First-principles data

When monoclinic AuPd3Sb in C2/c is calculated with DFT (r2SCAN), the imaginary part of the interband dielectric function at 3 eV is 10 and the imaginary part of the interband dielectric function at 5 eV is 7.1. We ran DFT (r2SCAN) on orthorhombic CuGaPd4 in Cmmm and found that its imaginary part of the interband dielectric function at 3 eV is 9.8 and its imaginary part of the interband dielectric function at 5 eV is 5.5. We ran DFT (r2SCAN) on MgTa2Ni9 in P4/mmm and found that its imaginary part of the interband dielectric function at 3 eV is 23 and its imaginary part of the interband dielectric function at 5 eV is 7.8. When orthorhombic Al2B2Cr2Ir in Cmmm is calculated with DFT (r2SCAN), the imaginary part of the interband dielectric function at 0.5 eV is 15, the imaginary part of the interband dielectric function at 0.75 eV is 6.2, the imaginary part of the interband dielectric function at 1 eV is 12, the imaginary part of the interband dielectric function at 1.25 eV is 20, the imaginary part of the interband dielectric function at 1.5 eV is 22 and the imaginary part of the interband dielectric function at 2 eV is 18. We ran DFT (r2SCAN) on Sc2Ni3Zn in P63/mmc and found that its imaginary part of the interband dielectric function at 3 eV is 11 and its imaginary part of the interband dielectric function at 5 eV is 5.9. When hexagonal Ge3SSc5 in P6_3/mcm is calculated with DFT (r2SCAN), the imaginary part of the interband dielectric function at 3 eV is 14 and the imaginary part of the interband dielectric function at 5 eV is 9.5. When tetragonal BaCuS4Te2 in I-42m is calculated with DFT (r2SCAN), the imaginary part of the interband dielectric function at 0.5 eV is 14, the imaginary part of the interband dielectric function at 0.75 eV is 19, the imaginary part of the interband dielectric function at 1 eV is 36, the imaginary part of the interband dielectric function at 1.25 eV is 22, the imaginary part of the interband dielectric function at 1.5 eV is 12 and the imaginary part of the interband dielectric function at 2 eV is 6.0. When monoclinic Ca3Ni4Sn2 in C2/m is calculated with DFT (r2SCAN), the imaginary part of the interband dielectric function at 0.5 eV is 53, the imaginary part of the interband dielectric function at 0.75 eV is 35, the imaginary part of the interband dielectric function at 1 eV is 22, the imaginary part of the interband dielectric function at 1.25 eV is 17, the imaginary part of the interband dielectric function at 1.5 eV is 15 and the imaginary part of the interband dielectric function at 2 eV is 12. We ran DFT (r2SCAN) on orthorhombic Al4CuZr2 in Cmcm and found that its imaginary part of the interband dielectric function at 3 eV is 17 and its imaginary part of the interband dielectric function at 5 eV is 13. We ran DFT (r2SCAN) on tetragonal FeMgSc2 in P4/mmm and found that its imaginary part of the interband dielectric function at 0.5 eV is 49, its imaginary part of the interband dielectric function at 0.75 eV is 39, its imaginary part of the interband dielectric function at 1 eV is 25, its imaginary part of the interband dielectric function at 1.25 eV is 21, its imaginary part of the interband dielectric function at 1.5 eV is 17 and its imaginary part of the interband dielectric function at 2 eV is 18. When cubic HfNi2Sc in Fm-3m is calculated with DFT (r2SCAN), the imaginary part of the interband dielectric function at 3 eV is 12 and the imaginary part of the interband dielectric function at 5 eV is 13. We ran DFT (r2SCAN) on tetragonal Ga3Zn5 in I-4m2 and found that its imaginary part of the interband dielectric function at 0.5 eV is 215, its imaginary part of the interband dielectric function at 0.75 eV is 72, its imaginary part of the interband dielectric function at 1 eV is 34, its imaginary part of the interband dielectric function at 1.25 eV is 22, its imaginary part of the interband dielectric function at 1.5 eV is 21 and its imaginary part of the interband dielectric function at 2 eV is 21.